{"formula": "ordered CaMg2Se1.5S1.5", "sg": "P2/m, #10", "case": "1 + 1 superlattice", "xc": "PBEsol", "harmonic mean of the directional hole effective masses [mₑ]": 0.429}
{"formula": "LiHfNO", "sg": "P-6m2", "xc": "SCAN", "harmonic mean of the directional hole effective masses [mₑ]": 1.238}